DFT results

| Crystal | Space group | Theory | Remark | Result |
|---|---|---|---|---|
| LaWN3 | Pmc21 | SevenNet-l3i5 (machine-learned potential) | - | volume of the unit cell (10 atoms) 132.8 Å³ |
| CsAu3S2 | R-3m | DFT-r2SCAN | - | volume of the unit cell (hexagonal axes) 659.7 Å³; number of formula units Z 3 |
| CsTaS3 | Cmc21 | DFT-r2SCAN | - | unit cell volume 618.8 Å³; number of formula units Z 4 |
| ordered ScTe0.5Se0.5 | R3m | DFT-r2SCAN | - | unit cell volume (hexagonal axes) 272.5 Å³; number of atoms in the cell 12; volume per atom 22.71 Å³ |
| MnNi8Zn3N3 | P4/mmm | DFT-r2SCAN | - | unit cell volume (15 atoms) 157.8 Å³ |
| KLaThTe4 | I212121 | r2SCAN+rVV10 | - | volume of the conventional unit cell 913.4 Å³; number of atoms in the cell 28 |
| Pd8AuGe2 | Immm | DFT-r2SCAN | - | unit-cell volume (22 atoms) 338.6 Å³ |
| LaRu2Sb2 | I4/mmm | DFT-HSE06 | - | unit cell volume (Z = 2) 216.1 Å³ |
| Sc4SbTe4 | C2/m | r2SCAN+D3(BJ)-ATM | - | unit cell volume (Z = 2) 494.7 Å³ |
| GeO2 | Fm-3m | SevenNet-l3i5 (machine-learned potential) | - | unit cell volume 114.6 Å³; number of atoms in the cell 12; volume per atom 9.548 Å³ |
| TaVO2F6 | Amm2 | r2SCAN+rVV10 | - | unit cell volume (20 atoms) 246.2 Å³ |
| MgScYAl | F-43m | DFT-PBEsol | - | unit-cell volume 355.0 Å³; number of formula units Z 4; volume per atom 22.19 Å³ |
| LaPt5Al2 | I4/mmm | DFT-r2SCAN | - | cell volume (Z = 2) 266.2 Å³ |
| PbGe | F-43m | r2SCAN+rVV10 | - | unit-cell volume (Z = 4) 254.2 Å³ |
| Dy2Fe14Al3 | R-3m | DFT-PBE | - | unit-cell volume (hexagonal axes, 57 atoms) 778.1 Å³; volume per atom 13.65 Å³ |
| LaAgPb | P63mc | PET-OMat-S (machine-learned potential) | - | unit-cell volume 168.7 Å³; number of formula units Z 2; volume per atom 28.11 Å³ |
| CdHgS2 | P3m1 | rev-vdW-DF2 | - | unit cell volume 316.9 Å³; number of formula units Z 3 |
| PdCuAsO | P4/nmm | DFT-HSE06 | - | volume of the conventional unit cell (8 atoms) 136.5 Å³ |
| Li4TiSnO6 | C2/m | DFT-PBEsol | - | unit cell volume 234.9 Å³; number of formula units Z 2; volume per atom 9.786 Å³ |
| TiHfS4 | Cmmm | DFT-PBEsol | - | unit cell volume 246.0 Å³; number of formula units Z 2 |
| Ti2AuAg | Pmma | MACE-MPA-0 (machine-learned potential) | - | volume of the conventional unit cell 135.8 Å³; number of atoms in the cell 8 |
| ScTaO4 | Cmc21 | DFT-PBE | - | unit-cell volume 313.4 Å³; number of atoms in the cell 24; volume per atom 13.06 Å³ |
| Li2ZrS3 | C2/m | r2SCAN+D3 | - | cell volume V 421.2 Å³; number of formula units Z 4; volume per atom 17.55 Å³ |
| CuMg14AlO16 | Pmmm | r2SCANh | - | cell volume (32 atoms) 294.7 Å³ |
| LaGaOTe2 | Pca21 | DFT-r2SCAN | - | unit-cell volume 512.4 Å³; number of atoms in the cell 20 |
| Au4Cu | I4/m | PET-OMat-S (machine-learned potential) | - | unit-cell volume 168.5 Å³; number of formula units Z 2 |
| SnPbHf2O6 | R3m | DFT-r2SCAN | - | volume of the conventional unit cell (hexagonal axes, Z = 3) 432.4 Å³ |
| Ca2AuN | Fm-3m | DFT-PBEsol | - | volume of the unit cell (16 atoms) 296.4 Å³ |
| CrMnPGe | Cm | MACE-MPA-0 (machine-learned potential) | doubtful: it relaxed to a cell whose proportions differ from the given one's by over 8% | conventional cell volume (Z = 2) 103.7 Å³ |
| KMo3Te3 | P63/m | r2SCAN+rVV10 | - | unit-cell volume 369.5 Å³; number of formula units Z 2 |
| SnSrZr2O6 | Cmmm | WC | - | cell volume V 275.0 Å³; number of atoms in the cell 20; volume per atom 13.75 Å³ |
| RbCd2BO3BrCl | R3 | SevenNet-l3i5 (machine-learned potential) | - | conventional cell volume (hexagonal axes) 755.1 Å³; number of atoms in the cell 27 |